Calculated properties

Q: What does DFT (r2SCAN) give for orthorhombic YRh4Ge2 in Pnma, orthorhombic?
A: The unit cell volume (Z = 4) is 435.1 Å³ and the volume per atom is 15.54 Å³.

Q: What does HSE06+D3 give for rhombohedral ZrCl2 in R-3m, rhombohedral?
A: The unit cell volume (hexagonal axes, 18 atoms) is 366.8 Å³ and the volume per atom is 20.38 Å³.

Task: estimate the hybrid DFT (HSE06) result for cubic NaCu3TiSe4 in P-43m, cubic.
Answer: unit cell volume 206.3 Å³, number of formula units Z 1 and volume per atom 22.92 Å³

Q: What does DFT (PBEsol) give for fcc Ni?
A: The unit cell volume (4 atoms) is 41.49 Å³.

Task: estimate the DFT (r2SCAN) result for triclinic BaLa3Y2ScHfO12 in P-1, triclinic.
Answer: unit cell volume 585.6 Å³ and number of formula units Z 2

Task: estimate the SevenNet-l3i5 (machine-learned potential) result for cubic VFeCoGa in F-43m, cubic.
Answer: unit cell volume (16 atoms) 189.5 Å³ and volume per atom 11.85 Å³

Q: What does r2SCAN+rVV10 give for tetragonal SrIr2In2 in I4/mmm, tetragonal?
A: The unit cell volume is 221.8 Å³, the number of formula units Z is 2 and the volume per atom is 22.18 Å³.

Q: What does DFT (r2SCAN) give for NaRa4Bi3O12 in Im-3m?
A: The unit cell volume (Z = 2) is 650.4 Å³.

Q: What does DFT (r2SCAN) give for cubic LiNiBe4 in F-43m, cubic?
A: The unit cell volume (24 atoms) is 211.7 Å³.

Q: What does r2SCAN+rVV10 give for ScSb3S6 in Pmn21?
A: The unit cell volume (Z = 2) is 466.6 Å³.

Q: What does DFT (LDA) give for Ru3Ir in Pmm2?
A: The unit cell volume (Z = 1) is 53.20 Å³.

Q: What does r2SCAN+rVV10 give for BaCaBiBr in R-3m?
A: The unit cell volume (hexagonal axes, 24 atoms) is 937.9 Å³ and the volume per atom is 39.08 Å³.